Simulation summary

- zinc nickel tin oxide ZnNiSnO4 (space group Imma): r²SCAN+U shear modulus 70.1 GPa, Young's modulus 185 GPa, Poisson ratio 0.32, density 6.39 g/cm³, hydrostatic bulk modulus 167 GPa, universal anisotropy index 0.47
- vanadium telluride V5Te4 (space group C2/m): r2SCAN shear modulus 37.4 GPa, Young's modulus 90.5 GPa, Poisson ratio 0.21, density 6.42 g/cm³, hydrostatic bulk modulus 50.5 GPa, universal anisotropy index 0.60
- Y-Ni-Al compound Y2Ni2Al (space group C2/c): r2SCAN shear modulus 36.0 GPa, Young's modulus 95.8 GPa, Poisson ratio 0.33, density 5.72 g/cm³, hydrostatic bulk modulus 94.4 GPa, universal anisotropy index 0.18
- Ti-V-Ru compound Ti2V2Ru (space group I4/mmm): r2SCAN shear modulus 81 GPa, Young's modulus 205 GPa